DFT results

With r²SCAN+U, we obtain for Cu2MgMn4(PO4)6 in P1 a m$_{e}$* of 3.10 m₀. Calculations on Cs2ThPu3O12 in C2/m with r2SCAN meta-GGA yield a m$_{e}$* of 4.60 m₀. Calculations on MnIn2PuO8 in Cmmm with r2SCAN meta-GGA yield a m$_{e}$* of 1.90 m₀. With r2SCAN meta-GGA, we obtain for LuAgSe2 in P212121 a m$_{e}$* of 0.80 m₀. Calculations on Tl2NdTbS4 in P2/m with r²SCAN+rVV10 yield a m$_{e}$* of 0.93 m₀. Calculations on MgCu2SiS4 in Pmn21 (+1.5% biaxial strain in the (100) plane, other dimensions held) with DFT-LDA yield a m$_{e}$* of 0.23 m₀. With r2SCAN meta-GGA, we obtain for LaHo$_{3}$S$_{6}$ in P2$_{1}$/m, #11 a m$_{e}$* of 0.72 m₀. Calculations on CdBi2HfO6 in R3 with DFT (PBEsol) yield a m$_{e}$* of 0.91 m₀. Calculations on BaAuBiSe3 in P21/m with DFT (PBEsol) yield a m$_{e}$* of 0.26 m₀. With r²SCAN+rVV10, we obtain for GaSiSe3 in P-31m a m$_{e}$* of 0.27 m₀. Calculations on CaAl$_{2}$Ge$_{2}$O$_{8}$ in P$\bar{3}$, #147 with SCAN+rVV10 yield a m$_{e}$* of 0.44 m₀. With r²SCAN+rVV10, we obtain for Cs$_{2}$BiCuBr$_{6}$ in Fm$\bar{3}$m, #225 a m$_{e}$* of 0.29 m₀.